Simulation summary

BaMgTe2 in I-42d / HSE06+D3 / calculated bandgap 2.08 eV
KCd4As3 in R-3m, electrons / r2SCAN + SOC (remark: The undoped crystal's own electrons and holes change the coefficient by 10 μV/K or more up to 10¹⁹ per cm³ at 300 K, up to 10¹⁹ at 600 K and up to 10¹⁹ at 900 K, and the second set's often at heavier doping and lower temperature too. Those values hang on the gap, and on giving electrons and holes the same relaxation time. r2SCAN usually makes a gap too narrow) / S (600 K, doping 1e+18 cm⁻³) -86 μV K⁻¹ / S (600 K, doping 1e+19 cm⁻³) -99 μV K⁻¹ / S (600 K, doping 1e+20 cm⁻³) -46 μV K⁻¹
AgGaSeTe in Cc, holes / r2SCAN + SOC (remark: The undoped crystal's own electrons and holes change the coefficient by 10 μV/K or more up to 10¹⁸ per cm³ at 900 K, and the second set's often at heavier doping and lower temperature too. Those values hang on the gap, and on giving electrons and holes the same relaxation time. r2SCAN usually makes a gap too narrow. HSE06 gives these bands a gap of 1.20 eV) / largest ratio of power factor to scattering time at 300 K 7.3 ×10¹⁰ W/(m K² s) / largest ratio of power factor to scattering time at 600 K 22 ×10¹⁰ W/(m K² s) / largest ratio of power factor to scattering time at 900 K 35 ×10¹⁰ W/(m K² s)
half-Heusler HfPtGe in F-43m, +2.4% uniaxial strain along [001] / DFT-PBEsol / frequency of the lowest Γ-point optical mode (negative values denote imaginary frequencies) 164.2 cm⁻¹ / lattice thermal conductivity at 300 K, averaged over x, y and z 17.26 W m⁻¹ K⁻¹ / κ_lat ⊥ c at 300 K 17.32 W m⁻¹ K⁻¹ / c-axis lattice thermal conductivity at 300 K 17.14 W m⁻¹ K⁻¹ / average lattice thermal conductivity of the isotopically pure crystal at 300 K 17.78 W m⁻¹ K⁻¹
BiLaOTe2 in P4/nmm / r2SCAN+rVV10 / magnitude of the Bi quadrupole coupling constant 221 MHz / position of the highest-frequency peak in the bismuth NQR spectrum 36.9 MHz / principal EFG component V_zz at the O site 0.197 ×10²¹ V/m² / η_Q(O) 0.00 / magnitude of the O quadrupole coupling constant 0.122 MHz / position of the highest-frequency peak in the oxygen NQR spectrum 0.037 MHz
double perovskite barium gadolinium niobate in I4/m / HSEsol / calculated smallest valence-to-conduction band separation at the same k-point 4.61 eV
C2NZr3 in I4/mmm / SevenNet-l3i5 (machine-learned potential) / C44 125.4 GPa / Poisson's ratio ν_H in the Hill approximation 0.251 / v_L (polycrystal) 7.959 km/s / polycrystalline shear wave velocity 4.590 km/s / Debye temperature derived from elastic moduli 646.7 K
CeI4O12 in P4_2/n / DFT-HSE06 / ε_∞ 4.21 / index of refraction (n) 2.05 / birefringence 0.129 / reflectance in the transparent region below the gap 0.119 / electronic polarizability volume 31.4 Å³ per formula unit
ordered In0.5Al0.5Sb in R3m / SevenNet-l3i5 (machine-learned potential) / frequency of the lowest Γ-point optical mode (negative values denote imaginary frequencies) 25.11 cm⁻¹
Nb2PdS6 in C2/m, +1.2% biaxial strain in the (010) plane / vdW-DF2 / density of states N(E) averaged over approximately E_F ± 0.2 eV 0.158 states/eV per atom / elastic strain energy 1.899 meV atom⁻¹ / mean in-plane stress σ_∥ (positive = tensile) 1.096 GPa
NbAuZn2 in P4/mmm / DFT-r2SCAN / Fermi-level DOS including spin-orbit effects 0.34 per eV per atom
ClCuH3O3Zn in P2_1/m / r2SCAN+U+rVV10 / net magnetization 0.00 μB per atom
TiTa2C3 in Immm, double counting: fixed, bands: pbesol, kelvin: 600 / PBEsol+DMFT at 600 K with a fixed double counting / magnetic-ion contribution to the states at the poorer edge of the DMFT gap (0 if there is no gap or a wide band sets it) 0.00 %
AlGa2P3 in Cm / PBEsol+D3 (remark: doubtful) / electron effective mass 0.28 mₑ
Ca6HfO8 in Fm-3m, interstitial Hf / DD-RSH-CAM (remark: further charges may be stable) / acceptor level (−1/0) above E_v 7.32 eV / acceptor level (−1/0) below E_c 0.45 eV / transition level (−3/−1) above E_v 7.60 eV / transition level (−3/−1) below E_c 0.17 eV
La4O12Ti3 in R-3, neutral point defect V_{O}, O-rich / DFT-r2SCAN / E_form 6.06 eV